r²SCAN predicts that Ca2Ir4ZnP3 (P-4m2) has a plasma frequency of 3.28 eV, a root-mean-square Fermi velocity of 5.02 ×10⁵ m/s, a ρ0 × λ of 24.8 ×10⁻¹⁶ Ω m², an ωp,min of 2.71 eV, a Drude plasma energy (maximum over directions) of 3.53 eV and a ρ × λ (best axis) of 21.7 ×10⁻¹⁶ Ω m².
PET-OMat-S (machine-learned potential) predicts that Pt2AgGa (I4/mmm) has a ΔEf of -0.32 eV per atom.
r²SCAN gives Pd5CdAs (P4/mmm) an As 4p electron count per atom (filled states) of 3.4 and a centroid of the occupied As 4p PDOS (EF = 0) of -4.80 eV.
r²SCAN+rVV10 gives the HfSe2(0001) [P-3m1]/InP(110) [F-43m] interface a work of separation per unit area of 0.228 J/m², a shortest distance across the interface of 3.19 Å and an interface dipole barrier of 0.0357 eV.
LDA (VWN) predicts that FeCoPt6 (Fm-3m) (1 + 1 superlattice) has a computed E_gap of 0.00 eV.
r²SCAN shifted to the HSE06 gap gives Eu1 Ge3 H2 K3 O10 (Pnma) a threshold energy for direct absorption of 1 per micrometer of 4.25 eV, a computed absorption onset relative to the band gap of 0.12 eV, a threshold energy for direct absorption of 10 per micrometer of 4.30 eV, an α_direct at λ = 589 nm of 0.00 per μm and a theoretical maximum power conversion efficiency of a 0.5 μm thick solar cell from direct absorption of 0.0 %.
HSE predicts that As2 In2 K1 O1 Rb1 (Cm) has a shortest center-to-vertex distance in the K coordination polyhedron of 2.945 Å and a d_max from K to its first coordination shell of 2.945 Å.
HSE predicts that Nd(HCO2)(SO4)·H2O (P41) (remark: 4f levels left out) has a computed E_gap of 6.56 eV.